Simulation summary

formula & space group & theory & result \\
\hline
BiF$_{4}$Tl & No. 113 & SevenNet-0 (machine-learned potential) & cell volume V 273.6 Å³; number of atoms in the cell 12 \\
O$_{8}$TiV$_{3}$ & No. 25 & SevenNet-0 (machine-learned potential) & volume of the conventional unit cell 251.3 Å³; number of formula units Z 2; volume per atom 10.47 Å³ \\
BSi$_{3}$V$_{5}$ & No. 193 & PBE & conventional cell volume (Z = 2) 218.0 Å³; volume per atom 12.11 Å³ \\
Al$_{4}$Ca$_{2}$LaSi$_{4}$Y & No. 12 & LDA & unit cell volume 495.9 Å³; number of atoms in the cell 24 \\
BaHf$_{2}$O$_{6}$Pb & No. 38 & PBEsol & unit cell volume (Z = 2) 283.9 Å³; volume per atom 14.20 Å³ \\
Pb2MgMoO6 & C2/m & PBE & unit cell volume 258.9 Å³; number of formula units Z 2 \\
AgAl$_{3}$Sc$_{4}$ & No. 139 & r²SCAN & conventional cell volume (Z = 2) 313.8 Å³ \\
SnSO5 & C2/c & HSE06 & volume of the unit cell (Z = 4) 372.1 Å³ \\
Ag$_{2}$Cu$_{3}$Pt & No. 8 & PET-OMAD-S (machine-learned potential) & volume of the conventional unit cell (Z = 2) 166.3 Å³ \\
dimolybdenum carbide & No. 164 & HSE06 & unit-cell volume (Z = 1) 36.76 Å³ \\
Ni$_{3}$Zn & No. 139 & r²SCAN & unit cell volume (Z = 2) 88.24 Å³ \\
HfTiNi2 & Fm-3m & r²SCAN & unit cell volume 233.6 Å³; number of formula units Z 4 \\